Computed values

| Crystal | Symmetry | Theory | Result |
|---|---|---|---|
| LaFeZnAl₂ | No. 123 | r2SCAN | energy above the hull (EAH) 160 meV per atom; crystal binding energy relative to isolated atoms 3.71 eV/atom; electronic DOS g(E_F) 0.31 per eV per atom; bare electronic specific heat coefficient γ 3.65 mJ/(mol K²); mass per unit volume 5.26 g/cm³ |
| LaNi₂S₄ | No. 88 | PBEsol+DMFT | γ_el 48.853 mJ/(mol K²) |
| AgAuSn4 | P2/m | r2SCAN | energy above the hull (EAH) 96 meV per atom; crystal binding energy relative to isolated atoms 3.17 eV/atom; electronic DOS g(E_F) 0.43 per eV per atom; bare electronic specific heat coefficient γ 6.00 mJ/(mol K²); mass per unit volume 8.50 g/cm³; SOC-corrected formation energy 0.047 eV/atom |
| LaPt₂GeSb | No. 11 | r2SCAN | energy above the hull (EAH) 0.0 meV per atom; crystal binding energy relative to isolated atoms 5.38 eV/atom; electronic DOS g(E_F) 0.38 per eV per atom; bare electronic specific heat coefficient γ 4.40 mJ/(mol K²); mass per unit volume 11.37 g/cm³; SOC-corrected formation energy -1.014 eV/atom |